Calculated properties

r2SCAN run on trigonal CaPtGeO6 (P-31c), at 300 K finished: median vg (heat carriers, highest-κ direction) = 2.4 km/s, median lifetime of phonons carrying heat along the best-conducting direction = 12 ps
r²SCAN+rVV10 run on monoclinic calcium tin sulfide CaSnS2 (P21/m), at 300 K finished: median vg (heat carriers, highest-κ direction) = 1.7 km/s, median lifetime of phonons carrying heat along the best-conducting direction = 2.9 ps
r2SCAN run on monoclinic Ba2Cu2P2Te2O13 (C2/c), at 300 K finished: v_median of heat carriers along the axis of smallest κ = 1.4 km/s, median phonon scattering time for heat-carrying modes in the direction of poorest heat conduction = 6.8 ps
r2SCAN run on rhombohedral BaSi(BO3)2 (R-3), at 300 K finished: median vg (heat carriers, highest-κ direction) = 3.0 km/s, median lifetime of phonons carrying heat along the best-conducting direction = 3.2 ps